| formula | symmetry | method | remark | result |
|---|---|---|---|---|
| Cr2HfAlN4 | P2/m, #10 | PET-OMat-S (machine-learned potential) | - | unit-cell volume 76.20 Å³; number of formula units Z 1 |
| Na5Mg2AlF12 | R3 | DFT (r2SCAN) | - | conventional cell volume (hexagonal axes) 690.6 Å³; number of atoms in the cell 60; volume per atom 11.51 Å³ |
| CmCO | C2/m, #12 | DFT (r2SCAN) | - | unit cell volume (12 atoms) 184.8 Å³ |
| Nb2Ti2BiSb | I4mm, #107 | DFT-LDA | - | cell volume 238.5 Å³; number of formula units Z 2; volume per atom 19.87 Å³ |
| ordered Sc0.5In0.5N | P4/mmm, #123 | MACE-MPA-0+D3(BJ) (machine-learned potential) | - | unit cell volume 47.81 Å³; number of atoms in the cell 4 |
| MnPd5 | P-62m, #189 | DFT (r2SCAN) | not the ground state | unit cell volume (Z = 1) 89.78 Å³ |
| Zr2CuAs3 | P-4m2, #115 | BEEF-vdW | - | conventional cell volume 113.1 Å³; number of atoms in the cell 6 |
| TiBiAl2O6 | P4/mmm, #123 | DFT (PBEsol) | - | cell volume V 99.35 Å³; number of formula units Z 1 |
| Cs2MnVF8 | P2/c | PBE+U | - | conventional cell volume 422.9 Å³; number of formula units Z 2; volume per atom 17.62 Å³ |
| Ba5AuSb3 | P63/mcm, #193 | DFT (r2SCAN) | - | volume of the conventional unit cell (18 atoms) 711.5 Å³; volume per atom 39.53 Å³ |
| Sr2BeSb2 | Cmc21, #36 | DFT (PBEsol) | - | unit cell volume 614.8 Å³; number of formula units Z 4 |
| GaAl4Sb5 | R3m, #160 | r2SCAN+rVV10 | - | unit cell volume (hexagonal axes) 871.5 Å³; number of formula units Z 3 |
| tellurium (Te) | P4/mmm, #123 | PBE+D3(BJ) | - | conventional cell volume 31.29 Å³; number of atoms in the cell 1 |
| W2MoSi6 | C222, #21 | DFT (PBEsol) | - | unit cell volume 239.3 Å³; number of formula units Z 2; volume per atom 13.30 Å³ |
| HfVTi2Si8 | Cm, #8 | PET-MAD-S 1.6 (machine-learned potential) | - | volume of the unit cell (24 atoms) 342.4 Å³; volume per atom 14.27 Å³ |
| WMo2S5Te | Cm | rVV10 | - | cell volume 361.1 Å³; number of formula units Z 2 |
| ordered Si0.125Ge0.875 | P-43m, #215 | DFT (r2SCAN) | - | conventional cell volume (8 atoms) 180.2 Å³; volume per atom 22.53 Å³ |
| Cs2TlRhF6 | Fm-3m, #225 | WC | - | cell volume V (Z = 4) 754.4 Å³; volume per atom 18.86 Å³ |
| In2GaN2As | Imm2, #44 | MACE-MPA-0 (machine-learned potential) | - | unit-cell volume 215.9 Å³; number of atoms in the cell 12 |
| In4Te2S | P21212, #18 | r2SCAN+rVV10 | - | conventional cell volume (56 atoms) 1670 Å³ |
| Cr2Nb4O13 | C2/m, #12 | r2SCAN+U | - | conventional cell volume (38 atoms) 575.7 Å³; volume per atom 15.15 Å³ |
| Rb2Ag2SeTe | P-6m2 | DFT (PBEsol) | - | unit cell volume 186.8 Å³; number of formula units Z 1 |
| NiRuAl2 | Fm-3m, #225 | DFT (r2SCAN) | - | unit cell volume (Z = 4) 199.8 Å³; volume per atom 12.49 Å³ |
| Li5GaAs2S | I-4m2, #119 | r2SCAN+rVV10 | - | volume of the conventional unit cell (Z = 2) 302.2 Å³ |
| MoCo | R-3m, #166 | EAM (force field) | - | unit cell volume (hexagonal axes) 84.20 Å³; number of formula units Z 3 |
| NiFe2Se4 | C2/m, #12 | PET-OMat-S (machine-learned potential) | - | cell volume (14 atoms) 232.3 Å³ |
| Sr2CdSb2 | Cmc21 | WC | - | volume of the unit cell 646.8 Å³; number of atoms in the cell 20 |
| Fe3Ni12Ge | P4/mmm | DFT (r2SCAN) | - | volume of the unit cell 174.6 Å³; number of atoms in the cell 16 |
| ZrGe3O8 | C222, #21 | MACE-MPA-0 (machine-learned potential) | - | unit cell volume (24 atoms) 284.8 Å³ |
| B1 potassium iodide | - | DFT (PBEsol) | - | unit-cell volume (8 atoms) 345.2 Å³ |
| HgPbSn4TeSSe4 | Cmmm, #65 | DFT (PBEsol) | - | conventional cell volume (Z = 2) 633.2 Å³; volume per atom 26.38 Å³ |
| KZn2GaTe4 | I-42m | hybrid DFT (HSE06) | - | unit cell volume 538.4 Å³; number of formula units Z 2; volume per atom 33.65 Å³ |